Calculated properties

Calculations on the rubidium palladium antimonide Rb₄PdSb₄ (C2/m) with r2SCAN+rVV10 yield a unit cell volume of 662.9 Å³ and a number of formula units Z of 2. Calculations on the molybdenum chromium carbide MoCr₂C (Cmcm) with r2SCAN yield a unit cell volume (16 atoms) of 167.6 Å³. Calculations on LiYSe2 (R-3m) with PET-OMAD-S (machine-learned potential) yield a unit cell volume (hexagonal axes) of 266.6 Å³ and a number of atoms in the cell of 12. Calculations on intermetallic PdNi₂ (P3̄m1) with MACE-MPA-0 (machine-learned potential) yield a unit cell volume (Z = 1) of 37.89 Å³.